DFT results

r²SCAN gives ordered Ga$_{0.75}$Al$_{0.25}$N (space group P$\bar{4}$3m, #215) (remark: signs depend on the cell's orientation) a second-harmonic coefficient (d14) of 3.45 pm/V. r²SCAN gives stannite Cu$_2$CdGeS$_4$ (remark: signs depend on the cell's orientation) a second-harmonic coefficient (d14) of -48.8 pm/V. r²SCAN gives AgZnVO4 (space group I-4) (remark: signs depend on the cell's orientation) a second-harmonic coefficient (d14) of -7.41 pm/V and a second-harmonic coefficient (d31) of 4.13 pm/V.